Calculated properties

- Zn3(TeO3)2Cl2 (space group C2/m, #12): r2SCAN+rVV10 shifted to the HSE06 gap onset of direct absorption at 1 per μm 4.29 eV, calculated onset above band gap 0.21 eV, onset of direct absorption at 10 per μm 5.27 eV, direct absorption at 589 nm 0.00 per μm, efficiency of an ideal solar cell 0.5 μm thick by direct absorption 0.0 %
- SO2Cl2 (space group Fdd2, #43): r2SCAN+rVV10 shifted to the HSE06 gap onset of direct absorption at 1 per μm 5.61 eV, calculated onset above band gap 0.10 eV, onset of direct absorption at 10 per μm 6.06 eV, direct absorption at 589 nm 0.00 per μm, efficiency of an ideal solar cell 0.5 μm thick by direct absorption 0.0 %
- FrH2Cl3 (space group C2/c): r2SCAN+rVV10 shifted to the HSE06 gap onset of direct absorption at 1 per μm 6.88 eV, calculated onset above band gap 0.31 eV, onset of direct absorption at 10 per μm 7.56 eV, direct absorption at 589 nm 0.00 per μm, efficiency of an ideal solar cell 0.5 μm thick by direct absorption 0.0 %
- ZnNi4O5 (space group C2/m, #12): r2SCAN+U shifted to the HSE06 gap onset of direct absorption at 1 per μm 4.66 eV, calculated onset above band gap 0.75 eV, onset of direct absorption at 10 per μm 4.98 eV, direct absorption at 589 nm 0.00 per μm, efficiency of an ideal solar cell 0.5 μm thick by direct absorption 0.0 %
- NdSbO4 (space group P21/c, #14): r2SCAN shifted to the HSE06 gap (remark: 4f levels left out) onset of direct absorption at 1 per μm 4.42 eV, calculated onset above band gap 0.27 eV, onset of direct absorption at 10 per μm 5.17 eV, direct absorption at 589 nm 0.00 per μm, efficiency of an ideal solar cell 0.5 μm thick by direct absorption 0.0 %
- ZrTiO4 (space group I41/a): r2SCAN shifted to the HSE06 gap onset of direct absorption at 1 per μm 5.02 eV, calculated onset above band gap 0.14 eV, onset of direct absorption at 10 per μm 5.26 eV, direct absorption at 589 nm 0.00 per μm, efficiency of an ideal solar cell 0.5 μm thick by direct absorption 0.0 %
- Zn2VO(PO4)2 (space group I4cm): r2SCAN+U shifted to the HSE06 gap onset of direct absorption at 1 per μm 4.76 eV, calculated onset above band gap 0.02 eV, onset of direct absorption at 10 per μm 6.78 eV, direct absorption at 589 nm 0.00 per μm, efficiency of an ideal solar cell 0.5 μm thick by direct absorption 0.0 %
- Mg3SnCl8 (space group R-3m, #166): r2SCAN+rVV10 shifted to the HSE06 gap onset of direct absorption at 1 per μm 4.47 eV, calculated onset above band gap 0.49 eV, onset of direct absorption at 10 per μm 4.56 eV, direct absorption at 589 nm 0.00 per μm, efficiency of an ideal solar cell 0.5 μm thick by direct absorption 0.0 %
- Cs2RbHoCl6 (space group P21/c, #14): r2SCAN+rVV10 shifted to the HSE06 gap (remark: 4f levels left out) onset of direct absorption at 1 per μm 6.93 eV, calculated onset above band gap 0.14 eV, onset of direct absorption at 10 per μm 7.04 eV, direct absorption at 589 nm 0.00 per μm, efficiency of an ideal solar cell 0.5 μm thick by direct absorption 0.0 %
- Cs3Pb2Cl7 (space group I4/mmm, #139): r2SCAN+rVV10 shifted to the HSE06 gap onset of direct absorption at 1 per μm 3.10 eV, calculated onset above band gap 0.00 eV, onset of direct absorption at 10 per μm 3.76 eV, direct absorption at 589 nm 0.00 per μm, efficiency of an ideal solar cell 0.5 μm thick by direct absorption 3.4 %
- Rb2Pu(PO4)2 (space group P-3, #147): r2SCAN shifted to the HSE06 gap onset of direct absorption at 1 per μm 3.61 eV, calculated onset above band gap 0.32 eV, onset of direct absorption at 10 per μm 4.29 eV, direct absorption at 589 nm 0.00 per μm, efficiency of an ideal solar cell 0.5 μm thick by direct absorption 0.8 %
- thallium jarosite (TlFe3(SO4)2(OH)6): r2SCAN+U shifted to the HSE06 gap onset of direct absorption at 1 per μm 2.91 eV, calculated onset above band gap 0.18 eV, onset of direct absorption at 10 per μm 3.89 eV, direct absorption at 589 nm 0.00 per μm, efficiency of an ideal solar cell 0.5 μm thick by direct absorption 5.9 %
- RbLiZnH4 (space group P21/m, #11): r2SCAN shifted to the HSE06 gap onset of direct absorption at 1 per μm 5.40 eV, calculated onset above band gap 0.14 eV, onset of direct absorption at 10 per μm 5.72 eV, direct absorption at 589 nm 0.00 per μm, efficiency of an ideal solar cell 0.5 μm thick by direct absorption 0.0 %
- RbZnPuF6 (space group Imma): r2SCAN shifted to the HSE06 gap onset of direct absorption at 1 per μm 3.95 eV, calculated onset above band gap 0.01 eV, direct absorption at 589 nm 0.00 per μm, efficiency of an ideal solar cell 0.5 μm thick by direct absorption 0.0 %
- hexagonal LiAl2(OH)6Br: r2SCAN+rVV10 shifted to the HSE06 gap onset of direct absorption at 1 per μm 5.95 eV, calculated onset above band gap 0.02 eV, onset of direct absorption at 10 per μm 6.57 eV, direct absorption at 589 nm 0.00 per μm, efficiency of an ideal solar cell 0.5 μm thick by direct absorption 0.0 %
- BaGa2GeS6 (space group P1): r2SCAN shifted to the HSE06 gap onset of direct absorption at 1 per μm 4.00 eV, calculated onset above band gap 0.15 eV, onset of direct absorption at 10 per μm 4.15 eV, direct absorption at 589 nm 0.00 per μm, efficiency of an ideal solar cell 0.5 μm thick by direct absorption 0.0 %